Simulation summary

* Rb$_{2}$U$_{3}$O$_{8}$(TeO$_{3}$)$_{2}$ (P-1): DFT (r2SCAN) conduction-band Fröhlich electron–phonon coupling constant 23.3, hole polaron coupling constant (Froehlich alpha) 8.13, effective LO phonon energy ħω_LO 38 meV
* SrCa$_{3}$Pd$_{2}$Ni$_{2}$As$_{8}$ (Cm): DFT (LDA) (remark: doubtful: it includes the strain energy of another functional's geometry) alloy formation enthalpy from the Amm2 parent compounds Sr$_{2}$PdNiAs$_{4}$ and Ca$_{2}$PdNiAs$_{4}$ 7.082 meV/atom
* LaCu$_{2}$SiP (I4mm): DFT (r2SCAN) CIE L* 74, a* value 1, CIELAB b* (+ yellow, − blue) -3, chroma in the CIE L*a*b* colour space 3
* La$_{14}$ZnIn (P4/mmm): DFT (r2SCAN) shear modulus G 18.1 GPa, tensile modulus 44.4 GPa, negative ratio of transverse to axial strain 0.23, density 6.37 g/cm^3, bulk modulus (K) 26.9 GPa, elastic anisotropy (universal index) 0.70
* NbPt (P4/nmm): hybrid DFT (HSE06) theoretical bandgap 0.00 eV; vs measured: NbPt (phase not stated): band gap = 0 eV (a metal, no gap)
* MgTi$_{2}$Mo, (110)-oriented slab, film thickness ~9 Å, plane indexed on the ordered lattice, Cd replacing the outermost Mg atoms: MGGAC work function φ 4.50 eV
* RhPdPt$_{2}$ (P4/mmm): DFT (r2SCAN) mean atoms-in-molecules (AIM) basin volume for Rh 13.8 Å^3, mean atoms-in-molecules (AIM) basin volume for Pd 13.6 Å^3, mean atoms-in-molecules (AIM) basin volume for Pt 16.0 Å^3
* Ba$_{2}$Y(CO$_{3}$)$_{2}$F$_{3}$ (Pbcn), substitutional magnesium impurity at the yttrium site: r2SCAN with HSE06 band edges (remark: further charges may be stable) ZPL energy for electron capture by the 0 charge state 5.25 eV, relaxation energy for electron capture in charge state 0 1.19 eV, average phonon energy for electron capture in charge state 0 84 meV, classical activation energy for non-radiative electron capture by a centre of charge 0 3.46 eV, emission peak energy for radiative electron capture in charge state 0 4.06 eV, spectral width of the emission at T = 300 K (e⁻ capture, initial q = 0) 0.77 eV
* Sr4Al3Sn (Pmm2): DFT (r2SCAN) N(E$_{F}$) with SOC 0.59 per eV per atom
* VSe$_{4}$ (C2/c), calculated at 600 K: r2SCAN+rVV10 median free path ℓ of the phonons that carry heat 16 nm, v$_{median}$ of heat-carrying phonons 2.1 km/s, κ-weighted median phonon relaxation time 7.0 ps
* LaPtAl2Ge (I4mm): DFT (r2SCAN) absolute value of the nuclear quadrupole coupling constant of aluminum 12.5 MHz, maximum aluminum nuclear quadrupole resonance (NQR) frequency 3.54 MHz, V$_{zz}$(Ge) -1.47 ×10²¹ V/m², quadrupole asymmetry parameter for germanium 0.00, absolute value of the nuclear quadrupole coupling constant of germanium 6.97 MHz, maximum germanium nuclear quadrupole resonance (NQR) frequency 1.16 MHz
* Rb3NaCe3S8 (R-3m): hybrid DFT (HSE06) theoretical bandgap 1.98 eV
* Ba$_{2}$Fe$_{4}$AsP$_{3}$ (Amm2): DFT (r2SCAN) (remark: metallic, and in good metals electrons carry most of the heat) K/G 1.47, speed of sound (longitudinal) 4.65 km/s, sound velocity v$_{T}$ (shear mode) 2.77 km/s, mean acoustic wave velocity 3.07 km/s, Debye temperature T$_{D}$ 337 K, κ$_{L}$,min 0.77 W/(m·K)
* RhIrPt$_{2}$ (R3m): DFT (r2SCAN) enthalpy of formation 0.00 eV atom⁻¹
* CuCo$_{2}$O$_{3}$ (P6$_{3}$mc): r2SCAN+U largest atomic magnetic moment 2.34 μB, saturation magnetisation μ_0M_s 0.00 T, E(lowest non-FM order) − E(FM) -102 meV per magnetic atom
* InTaF$_{6}$ (P1): DFT (r2SCAN) absolute value of the nuclear quadrupole coupling constant of tantalum 342 MHz, maximum tantalum nuclear quadrupole resonance (NQR) frequency 73.1 MHz
* LaCuZn$_{4}$ (P-6m2): DFT (r2SCAN) compression modulus 87 GPa
* C$_{13}$H$_{20}$ClGaN$_{2}$O$_{2}$ (P-1): r2SCAN+rVV10 theoretical direct gap E$_{g}$^dir 3.14 eV
* AsTe (C2): r2SCAN+rVV10 hole effective mass m$_{h}$* at 11° from [001] 0.28 m₀, effective hole mass parallel to b 1.3 m₀, effective mass of holes at 11° to the bc-plane normal 1.4 m₀
* Ba$_{2}$I$_{3}$Br (C2/m): r2SCAN+rVV10 valence-band separation E$_{v1}$ − E$_{v2}$ 0.05 eV
* Al$_{72}$O$_{71}$N$_{24}$S (Cm): hybrid DFT (HSE06) theoretical bandgap 4.94 eV
* Na$_{2}$ThAs$_{2}$ (P-3m1), (11-20) in-plane biaxial strain of +2.4%: DFT (r2SCAN) frequency of the lowest Γ-point optical mode (negative values denote imaginary frequencies) 92.10 cm-1
* Pd$_{2}$SeS (C2/c): r2SCAN+rVV10 enthalpy of formation -0.42 eV atom⁻¹
* Ca4Cu3Ga (Pmm2): DFT (r2SCAN) width of the photon-energy range with hyperbolic dispersion 0.00 eV, avg. Im ε$_{inter}$ for λ from 800 to 2500 nm 31